Computed values

DFT-r2SCAN predicts that the 121Sb Mössbauer spectrum of CuZnSb2 [P-3m1] has an isomer shift at Sb nuclei (InSb standard) of -2.10 mm/s, a Mössbauer quadrupole coupling of antimony of -1.99 mm/s, an EFG Vzz (Sb) of 4.53 ×10²¹ V/m² and an asymmetry parameter of the electric field gradient at Sb of 0.00.
DFT-r2SCAN gives Sb-121 Moessbauer spectrometry of tetragonal Co2GaSbV2 [I-42d, No. 122] an isomer shift at Sb nuclei (InSb standard) of 3.02 mm/s, a Mössbauer quadrupole coupling of antimony of -1.22 mm/s, an EFG Vzz (Sb) of 2.78 ×10²¹ V/m² and an asymmetry parameter of the electric field gradient at Sb of 0.00.
r²SCAN+rVV10 gives Sb-121 Moessbauer spectrometry of triclinic AuBr6K2Sb [P1, No. 1] an isomer shift at Sb nuclei (InSb standard) of -9.00 mm/s, a Mössbauer quadrupole coupling of antimony of -1.39 mm/s, an EFG Vzz (Sb) of 3.17 ×10²¹ V/m² and an asymmetry parameter of the electric field gradient at Sb of 0.12.
DFT-r2SCAN predicts that Sb-121 Moessbauer spectrometry of tetragonal O4SbY [I4_1/a, No. 88] has an isomer shift at Sb nuclei (InSb standard) of 6.60 mm/s, a Mössbauer quadrupole coupling of antimony of -3.93 mm/s, an EFG Vzz (Sb) of 8.97 ×10²¹ V/m² and an asymmetry parameter of the electric field gradient at Sb of 0.00.
DFT-r2SCAN gives Sb-121 Moessbauer spectrometry of rhombohedral BBa2Pt6Sb [R-3m, No. 166] an isomer shift at Sb nuclei (InSb standard) of 2.93 mm/s, a Mössbauer quadrupole coupling of antimony of 2.70 mm/s, an EFG Vzz (Sb) of -6.15 ×10²¹ V/m² and an asymmetry parameter of the electric field gradient at Sb of 0.00.
DFT-r2SCAN predicts that Sb-121 Moessbauer spectrometry of monoclinic InSbO4 (indium antimonate) [P2_1/c, No. 14] has an isomer shift at Sb nuclei (InSb standard) of 8.25 mm/s, a Mössbauer quadrupole coupling of antimony of 5.48 mm/s, an EFG Vzz (Sb) of -12.5 ×10²¹ V/m² and an asymmetry parameter of the electric field gradient at Sb of 0.26.
DFT-r2SCAN gives Sb-121 Moessbauer spectrometry of orthorhombic IrSbSm [Pnma, No. 62] an isomer shift at Sb nuclei (InSb standard) of 2.23 mm/s, a Mössbauer quadrupole coupling of antimony of -2.61 mm/s, an EFG Vzz (Sb) of 5.94 ×10²¹ V/m² and an asymmetry parameter of the electric field gradient at Sb of 0.20.
r²SCAN+rVV10 gives Sb-121 Moessbauer spectrometry of monoclinic AsLa6Sb2Te3 [C2/m, No. 12] an isomer shift at Sb nuclei (InSb standard) of 1.19 mm/s, a Mössbauer quadrupole coupling of antimony of -0.71 mm/s, an EFG Vzz (Sb) of 1.62 ×10²¹ V/m² and an asymmetry parameter of the electric field gradient at Sb of 0.21.
DFT-r2SCAN gives Sb-121 Moessbauer spectrometry of tetragonal LaPd2Sb2 [I4/mmm, No. 139] an isomer shift at Sb nuclei (InSb standard) of 1.29 mm/s, a Mössbauer quadrupole coupling of antimony of -9.25 mm/s, an EFG Vzz (Sb) of 21.1 ×10²¹ V/m² and an asymmetry parameter of the electric field gradient at Sb of 0.00.
r²SCAN+rVV10 predicts that Sb-121 Moessbauer spectrometry of monoclinic BaGaS4Sb [P2_1/m, No. 11] has an isomer shift at Sb nuclei (InSb standard) of -5.30 mm/s, a Mössbauer quadrupole coupling of antimony of 9.78 mm/s, an EFG Vzz (Sb) of -22.3 ×10²¹ V/m² and an asymmetry parameter of the electric field gradient at Sb of 0.31.
DFT-r2SCAN predicts that Sb-121 Moessbauer spectrometry of orthorhombic Ba4InO8Sb [Cmmm, No. 65] has an isomer shift at Sb nuclei (InSb standard) of 7.85 mm/s, a Mössbauer quadrupole coupling of antimony of 1.13 mm/s, an EFG Vzz (Sb) of -2.59 ×10²¹ V/m² and an asymmetry parameter of the electric field gradient at Sb of 0.17.
r²SCAN+rVV10 predicts that Sb-121 Moessbauer spectrometry of monoclinic BiI3Pb6Sb2 [C2/m, No. 12] has an isomer shift at Sb nuclei (InSb standard) of 0.14 mm/s, a Mössbauer quadrupole coupling of antimony of 2.05 mm/s, an EFG Vzz (Sb) of -4.68 ×10²¹ V/m² and an asymmetry parameter of the electric field gradient at Sb of 0.01.
r²SCAN+rVV10 predicts that the 121Sb Mössbauer spectrum of Y5SbSe4 [Immm] has an isomer shift at Sb nuclei (InSb standard) of 1.72 mm/s, a Mössbauer quadrupole coupling of antimony of 1.03 mm/s, an EFG Vzz (Sb) of -2.34 ×10²¹ V/m² and an asymmetry parameter of the electric field gradient at Sb of 0.91.
r²SCAN+rVV10 gives Sb-121 Moessbauer spectrometry of hexagonal AuBaSb [P-6m2, No. 187] an isomer shift at Sb nuclei (InSb standard) of 1.07 mm/s, a Mössbauer quadrupole coupling of antimony of 10.45 mm/s, an EFG Vzz (Sb) of -23.8 ×10²¹ V/m² and an asymmetry parameter of the electric field gradient at Sb of 0.00.
DFT-r2SCAN gives Sb-121 Moessbauer spectrometry of tetragonal PbPd5Sb [P4/mmm, No. 123] an isomer shift at Sb nuclei (InSb standard) of 1.94 mm/s, a Mössbauer quadrupole coupling of antimony of 0.97 mm/s, an EFG Vzz (Sb) of -2.22 ×10²¹ V/m² and an asymmetry parameter of the electric field gradient at Sb of 0.00.
DFT-r2SCAN predicts that Sb-121 Moessbauer spectrometry of orthorhombic Ni5Sb [Cmmm, No. 65] has an isomer shift at Sb nuclei (InSb standard) of 3.15 mm/s, a Mössbauer quadrupole coupling of antimony of -0.81 mm/s, an EFG Vzz (Sb) of 1.84 ×10²¹ V/m² and an asymmetry parameter of the electric field gradient at Sb of 0.06.